crystal	space group	method	result
Hg<sub>4</sub>MnSe<sub>4</sub>Te	I-4, no. 82	DFT (LDA)	unit cell volume 552.4 Å³; number of atoms in the cell 20; volume per atom 27.62 Å³
elpasolite CrF<sub>6</sub>NaRb<sub>2</sub>	-	SevenNet-l3i5 (machine-learned potential)	unit cell volume (Z = 4) 631.0 Å³; volume per atom 15.78 Å³
ZnIn2GeN4	I-42m	DFT-r2SCAN	unit cell volume 214.8 Å³; number of atoms in the cell 16; volume per atom 13.43 Å³
MgRb<sub>2</sub>STe<sub>2</sub>Zn	Cm, no. 8	DFT (LDA)	unit cell volume (Z = 2) 430.7 Å³
Al<sub>3</sub>GaPt<sub>12</sub>	P-42m, no. 111	MACE-MPA-0 (machine-learned potential)	unit cell volume (16 atoms) 243.2 Å³
Li<sub>2</sub>NbO<sub>6</sub>V	P4/m, no. 83	DFT-PBEsol	unit cell volume (10 atoms) 103.3 Å³
FeB-type lanthanum monosilicide	-	PET-OMat-S (machine-learned potential)	unit cell volume 205.2 Å³; number of formula units Z 4
NaORb	P4/nmm, no. 129	DFT-PBEsol	unit cell volume (Z = 2) 133.5 Å³; volume per atom 22.26 Å³
Sr5Ru19P12	P-62m	DFT-r2SCAN	unit cell volume (Z = 1) 553.7 Å³
CN<sub>2</sub>VW<sub>2</sub>	Cm, no. 8	DFT-PBE	unit cell volume 117.8 Å³; number of formula units Z 2
Co<sub>3</sub>Ge<sub>2</sub>Si	P-3m1, no. 164	PET-OMat-S (machine-learned potential)	unit cell volume (Z = 1) 71.75 Å³
BaLaInS4	P21/m	r2SCAN+rVV10	unit cell volume (Z = 2) 383.9 Å³; volume per atom 27.42 Å³
CeHf7O16	Fm-3m	r2SCAN0	unit cell volume 1050 Å³; number of formula units Z 4; volume per atom 10.94 Å³
Zr4V8W4C7N	Fmm2	MACE-MPA-0 (machine-learned potential)	unit cell volume (96 atoms) 1199 Å³
O<sub>6</sub>PbSr<sub>2</sub>Ti	P4/mmm, no. 123	SevenNet-0 (machine-learned potential)	unit cell volume 139.6 Å³; number of atoms in the cell 10; volume per atom 13.96 Å³
AlAs<sub>4</sub>BGaIn	Pm, no. 6	PET-OMat-S (machine-learned potential)	unit cell volume (8 atoms) 178.1 Å³
AgPdSnZr	F-43m, no. 216	MACE-MPA-0 (machine-learned potential)	unit cell volume 303.0 Å³; number of atoms in the cell 16; volume per atom 18.94 Å³
Ag<sub>4</sub>LaTe<sub>8</sub>Y<sub>3</sub>	P1, no. 1	MACE-MPA-0+D3(BJ) (machine-learned potential)	unit cell volume 466.1 Å³; number of atoms in the cell 16
Re<sub>2</sub>ScTa<sub>3</sub>	Imm2, no. 44	DFT-r2SCAN	unit cell volume 215.6 Å³; number of atoms in the cell 12
KRuH2Cl8	P-1	r2SCAN+rVV10	unit cell volume 269.0 Å³; number of formula units Z 1
AgInSe<sub>4</sub>Zn<sub>2</sub>	I-42m, no. 121	SCAN0	unit cell volume 397.3 Å³; number of atoms in the cell 16
AlCo<sub>6</sub>Mo	P-6m2, no. 187	SevenNet-l3i5 (machine-learned potential)	unit cell volume (Z = 1) 91.58 Å³
AsGa<sub>5</sub>P<sub>2</sub>Sb<sub>2</sub>	I-4m2, no. 119	PET-OMAD-S+D3(BJ) (machine-learned potential)	unit cell volume 459.9 Å³; number of atoms in the cell 20
C<sub>26</sub>H<sub>22</sub>N<sub>6</sub>	P-1, no. 2	r2SCAN+rVV10	unit cell volume 482.2 Å³; number of formula units Z 1
InMg<sub>2</sub>Zr	P4/mmm, no. 123	DFT-PBEsol	unit cell volume 83.76 Å³; number of formula units Z 1
tetragonal RhMoZr2	P4/mmm, #123	SevenNet-l3i5 (machine-learned potential)	unit cell volume 74.43 Å³; number of formula units Z 1
O<sub>6</sub>PbSn<sub>2</sub>Zn	R3, no. 146	DFT-PBEsol	unit cell volume (hexagonal axes, Z = 3) 378.7 Å³
1T-titanium(IV) selenide	-	r2SCAN+rVV10	unit cell volume 66.15 Å³; number of atoms in the cell 3; volume per atom 22.05 Å³
Ta2CrMn	P4/mmm	SevenNet-0 (machine-learned potential)	unit cell volume (Z = 1) 58.01 Å³
Cd<sub>5</sub>SSe<sub>2</sub>Te<sub>3</sub>Zn	Cm, no. 8	DFT-PBEsol	unit cell volume 704.2 Å³; number of atoms in the cell 24; volume per atom 29.34 Å³
Nb2NiAl3	R-3m	PET-OMat-S (machine-learned potential)	unit cell volume (hexagonal axes, Z = 3) 270.6 Å³
Zn4SeTe3	Pmm2	DFT-PBEsol	unit cell volume (8 atoms) 211.9 Å³